Simulation summary

Mg2Rh3Al (Cmmm) by DFT (r2SCAN) (remark: metallic, and in good metals electrons carry most of the heat) -> bulk over shear modulus 1.80, longitudinal sound speed 5.92 km/s, transverse sound speed 3.35 km/s, mean sound speed 3.72 km/s, Debye temperature 458 K, minimum lattice thermal conductivity 1.2 W/(m K)
CuScTiS₄ (copper scandium titanium sulfide) (Imma) by DFT (r2SCAN) -> bulk over shear modulus 2.27, longitudinal sound speed 6.30 km/s, transverse sound speed 3.32 km/s, mean sound speed 3.71 km/s, Debye temperature 415 K, minimum lattice thermal conductivity 1.0 W/(m K)